Within r²SCAN, Cu₂InSeS₂ (Cc) is found to have a unit cell volume (24 atoms) of 499.9 Å³ and a volume per atom of 20.83 Å³. Within optB86b-vdW, LaZnSi (P63/mmc) is found to have a unit-cell volume (6 atoms) of 133.1 Å³ and a volume per atom of 22.19 Å³. Within MS2, Pb₇Bi₄Se₁₃ (C2/m) is found to have a volume of the conventional unit cell (48 atoms) of 1392 Å³ and a volume per atom of 28.99 Å³. Within DFT-LDA, Y₂SeSTe (Imm2) is found to have a cell volume V of 290.0 Å³ and a number of atoms in the cell of 10.